{"compound": "tetragonal TiNbCu8", "space_group": "P4/m", "method": "DFT (PBEsol)", "conventional cell volume (10 atoms) [Å³]": 124.0, "volume per atom [Å³]": 12.40}
{"compound": "tetragonal TiSi5N8", "space_group": "I-4", "method": "PET-MAD-S 1.6+D3(BJ) (machine-learned potential)", "unit-cell volume (28 atoms) [Å³]": 279.1, "volume per atom [Å³]": 9.968}
{"compound": "hexagonal NdCuIn", "space_group": "P-62m", "method": "r2SCAN meta-GGA", "conventional cell volume (9 atoms) [Å³]": 202.2}
{"compound": "monoclinic Cs2KTl3F6", "space_group": "C2/m", "method": "r2SCAN meta-GGA", "volume of the unit cell (24 atoms) [Å³]": 557.5}
{"compound": "Sc3Ga2N5", "space_group": "I-4m2", "method": "DFT (PBEsol)", "unit cell volume [Å³]": 261.0, "number of formula units Z": 2}
{"compound": "orthorhombic KCuS", "space_group": "Cmcm", "method": "HSE06 hybrid DFT", "unit cell volume [Å³]": 263.0, "number of formula units Z": 4}
{"compound": "tetragonal KGdIr2S6", "space_group": "P4/mmm", "method": "DFT (PBE)", "unit cell volume (10 atoms) [Å³]": 204.9}
{"compound": "trigonal titanium monoaluminide", "space_group": "P-3m1", "method": "PET-OMAD-S (machine-learned potential)", "volume of the conventional unit cell (Z = 2) [Å³]": 65.56}
{"compound": "SrIr2BeB", "space_group": "Fdd2", "method": "r2SCAN meta-GGA", "volume of the conventional unit cell [Å³]": 645.2, "number of atoms in the cell": 40, "volume per atom [Å³]": 16.13}
{"compound": "orthorhombic RbAg2F3", "space_group": "Pmmn", "method": "r2SCAN meta-GGA", "unit-cell volume [Å³]": 206.5, "number of formula units Z": 2, "volume per atom [Å³]": 17.21}
{"compound": "theta-aluminum(III) oxide", "method": "r2SCAN meta-GGA", "volume of the conventional unit cell [Å³]": 187.0, "number of formula units Z": 4, "volume per atom [Å³]": 9.351}
{"compound": "monoclinic ordered WS0.25Se1.75", "space_group": "Pm", "method": "GFN1-xTB (tight binding)", "unit cell volume (12 atoms) [Å³]": 223.1, "volume per atom [Å³]": 18.59}
{"compound": "NiAs-type MoN", "space_group": "P63/mmc", "method": "DFT (PBE)", "unit cell volume (Z = 2) [Å³]": 40.24}
{"compound": "tetragonal Mg2Pd8Zn", "space_group": "P4/mmm", "method": "r2SCAN meta-GGA", "unit-cell volume (11 atoms) [Å³]": 170.7}
{"compound": "hexagonal Ti5Sb3Se", "space_group": "P6_3/mcm", "method": "DFT (PBEsol)", "unit cell volume [Å³]": 321.3, "number of formula units Z": 2}
{"compound": "monoclinic PdTiO4", "space_group": "P2/c", "method": "r2SCANh", "volume of the unit cell (12 atoms) [Å³]": 123.2, "volume per atom [Å³]": 10.27}